Simulation summary

Compound & Space group & Case & Theory & Remark & Result & experiment \\
\hline
HHoO & F-43m, No. 216 & at 300 K & DFT-r2SCAN & - & cubic anharmonicity of the forces at classical thermal amplitudes as a percentage of the harmonic term 18; 4ph percentage of the scattering rate of heat-carrying modes 7; Wigner coherence term as a percentage of total κ$_{L}$ 0.00 & - \\
HgI$_{2}$O$_{2}$Sr$_{2}$ & C2/m, No. 12 & - & r²SCAN+rVV10 & - & magnitude of the O quadrupole coupling constant 7.69 MHz; highest O NQR frequency 2.31 MHz; iodine electric field gradient (V$_{zz}$) 5.90 ×10²¹ V/m²; I quadrupolar asymmetry parameter η$_{Q}$ 0.18; magnitude of the I quadrupole coupling constant 98.2 MHz; highest I NQR frequency 29.3 MHz & - \\
gallium telluride (Ga$_{2}$Te$_{3}$) & Cm, No. 8 & - & r²SCAN+rVV10 & - & Te 5p-band center vs. E$_{F}$ (occupied states) -2.71 eV & - \\
francium lanthanum fluoride (Fr$_{3}$LaF$_{6}$) & I4/m, No. 87 & - & DFT-PBEsol & without LO-TO splitting & highest Γ-point phonon frequency 432 cm-1 & - \\
francium yttrium selenide (FrYSe$_{2}$) & R-3m, No. 166 & -0.8% uniaxial strain along [11-20] & DFT-PBEsol & without LO-TO splitting & highest Γ-point phonon frequency 202 cm-1 & - \\
C$_{8}$H$_{7}$BrO$_{2}$ & P-1, No. 2 & at 8 GPa & DFT (LDA) & doubtful & direction-averaged hole mass m$_{h}$ (harmonic mean) 1.829 m_e & - \\
Ca$_{3}$Au$_{4}$In$_{2}$ intermetallic & C2/m, No. 12 & - & DFT-r2SCAN & - & shear elastic modulus 17.3 GPa; Young's modulus E 47.4 GPa; Poisson coefficient 0.37; ρ$_{calc}$ 8.82 g/cm3; K 52.9 GPa; universal elastic anisotropy index 2.1 & - \\
vanadium cobalt silicide (V$_{3}$Co$_{4}$Si) & Pmmm, No. 47 & - & DFT (LDA) & - & net magnetic moment μ 0.70 Bohr magnetons per atom & - \\
C49 Si$_{2}$Zr & - & - & DFT-r2SCAN & - & ρ$_{calc}$ 4.87 g/cm3; energy above the convex hull of competing phases -4 meV/atom; cohesion energy 5.67 eV per atom; total DOS at the Fermi energy 0.21 per eV per atom & density 4.88 g/cm³ (orthorhombic, theoretical density) \\
Cs2AgYBr6 & Fm-3m & - & r²SCAN+rVV10 shifted to the HSE06 gap & - & photon energy at which the direct absorption coefficient reaches 10 μm⁻¹ 5.17 eV; direct optical absorption coefficient α at λ = 589 nm 0.00 per μm; ideal solar cell efficiency for a 0.5 μm thick absorber with direct absorption only 0.0 % & - \\
vanadium platinum boride (V$_{3}$PtB$_{4}$) & Pmmm, No. 47 & - & DFT-PBEsol & - & E$_{form}$ -0.72 eV per atom & - \\
Cs$_{2}$NaSbSe$_{4}$ & I-42m, No. 121 & - & MACE-MPA-0+D3(BJ) (machine-learned potential) & - & cell volume per atom 34.2 Å^3/atom & - \\